Compound & Symmetry & System & Theory & Seebeck coefficient at 900 K (doping 1e+18 per cm³) [μV/K] & Seebeck coefficient at 900 K (doping 1e+19 per cm³) [μV/K] & Seebeck coefficient at 900 K (doping 1e+20 per cm³) [μV/K] \\
\hline
ordered Ba$_{1.5}$Sr$_{1.5}$SbN & P6$_{3}$/mmc & holes in the valence band & HSE06 + SOC & 552 & 358 & 185 \\